Crystal; Space group; Theory; Remark; Energy of mixing from Hg2GeTe4 and Zn2GeTe4 in the I-4 structure [meV/atom]
ordered Zn1.5Hg0.5GeTe4; C2; HSE; doubtful: it includes the strain energy of another functional's geometry; -0.764